Task: estimate the r2SCAN+rVV10 result for C22H30MgO10 (space group P-1, #2).
Answer: conduction-band effective mass 6.40 m_e

Task: estimate the DFT (PBEsol) result for ZnAl2Se3Te (space group P1).
Answer: average high-frequency dielectric constant 7.148 and static refractive index n(0) averaged over directions 2.674

Q: What does HSE06 hybrid DFT give for a (100)-oriented surface of Al2Ag2La (space group P4/nmm, #129) (13.2-Å-thick slab) (remark: doubtful: it includes the strain energy of another functional's geometry)?
A: The γ_surf is 1.16 J/m².

Q: What does r2SCAN+rVV10 give for LiRbSe (space group P4/nmm, #129)?
A: The average on-site force constant of Rb is 35 N/m, the average on-site force constant of Li is 38 N/m and the average on-site force constant of Se is 62 N/m.

Task: estimate the r2SCAN+rVV10 result for VSe2 (space group R-3m, #166).
Answer: mean imaginary part of the interband dielectric function from 800 to 2500 nm 14

Q: What does r2SCAN+U and HSE06 give for V4CrCuO12 (space group C2, #5) (remark: signs depend on the cell's orientation)?
A: The piezoelectric coefficient d34 is 6.5 pC/N and the piezoelectric coefficient d36 is 0.2 pC/N.

Task: estimate the r2SCAN meta-GGA result for In4Ca9 (space group I4/m, #87).
Answer: second-order elastic constant C11 37.5 GPa, second-order elastic constant C12 25.5 GPa, second-order elastic constant C13 18.2 GPa, second-order elastic constant C33 58.6 GPa and second-order elastic constant C44 21.7 GPa

Task: estimate the r2SCAN meta-GGA result for Hf3Ba4O10 (space group I4/mmm, #139) (at 300 kelvin).
Answer: median mean free path of heat carriers 14 nm, thermal-conductivity-weighted median phonon group velocity 2.7 km s⁻¹ and median relaxation time τ of the heat carriers 5.7 ps

Task: estimate the HSE06 hybrid DFT result for the (100) surface of Sr2NiO3Cl (space group P4/nmm) (5.7 Å film).
Answer: calculated band gap 0.00 eV

Task: estimate the r2SCAN meta-GGA result for SrCa(CO3)2 (space group Pmc21).
Answer: second-order elastic constant C44 29.7 GPa, second-order elastic constant C55 32.5 GPa and second-order elastic constant C66 19.2 GPa

Q: What does r2SCAN+rVV10 give for a (10-14)-oriented surface of rhombohedral SbI3 (space group R-3, #148) (terminated by I (out of SbI2) over half a layer of I, SbI (out of SbI2) and SbI2, from the bulk band edges)?
A: The surface electron affinity (EA) is 3.96 eV.

Q: What does DFT (PBEsol) give for RaNa4P2 (space group R-3m, #166) (remark: without LO-TO splitting)?
A: The highest-frequency Γ mode without LO–TO splitting is 239 cm-1.